## AlSbO<sub>2</sub> (C2/m)
HISS results
volume of the conventional unit cell (Z = 2): 100.6 Å³

## Sn5Si3Ge2 (Cm)
SevenNet-0 (machine-learned potential) results
unit cell volume: 563.2 Å³
number of formula units Z: 2

## Ga4BAs4Sb (R3m)
r²SCAN results
conventional cell volume (hexagonal axes, Z = 3): 664.9 Å³

## GaScCs<sub>2</sub>F<sub>6</sub> (Pm)
r²SCAN results
cell volume: 206.9 Å³
number of formula units Z: 1
volume per atom: 20.69 Å³

## FrKI2 (R-3m)
PET-MAD-S 1.6 (machine-learned potential) results
cell volume (hexagonal axes): 642.8 Å³
number of atoms in the cell: 12
volume per atom: 53.57 Å³

## half-Heusler FeTaSb (F-43m)
GGA-PBEsol results
unit cell volume: 204.1 Å³
number of formula units Z: 4
volume per atom: 17.01 Å³

## Al<sub>2</sub>HgO<sub>4</sub> (Fd-3m)
GGA-PBE results
conventional cell volume (56 atoms): 625.5 Å³

## Al<sub>2</sub>InNAs<sub>2</sub> (Cm)
MS-B86bl results
conventional cell volume: 236.0 Å³
number of formula units Z: 2

## Ga<sub>4</sub>As<sub>3</sub>N (P-43m)
CHGNet 0.3.0 (machine-learned potential) results
unit cell volume (Z = 1): 164.5 Å³
volume per atom: 20.56 Å³

## HfMn<sub>2</sub>V (Fm-3m)
BLYP results
remark: doubtful
volume of the conventional unit cell: 228.7 Å³
number of formula units Z: 4

## AgSi (Immm)
r²SCAN+SOC results
conventional cell volume: 142.8 Å³
number of formula units Z: 4
volume per atom: 17.84 Å³

## Cr<sub>4</sub>NbZr (F-43m)
GGA-PBEsol results
unit cell volume: 337.0 Å³
number of atoms in the cell: 24

## VPd2Ag (P4/mmm)
HSE results
unit-cell volume (Z = 1): 59.91 Å³
volume per atom: 14.98 Å³

## Ag<sub>2</sub>B<sub>2</sub>STe<sub>2</sub>Se (C2)
r²SCAN results
cell volume V: 330.5 Å³
number of formula units Z: 2

## NiCuCaTe<sub>3</sub> (Ama2)
r²SCAN results
cell volume (24 atoms): 636.0 Å³

## Ga<sub>4</sub>CoFe<sub>2</sub> (I4/mmm)
PET-OMat-S (machine-learned potential) results
unit-cell volume (Z = 2): 187.4 Å³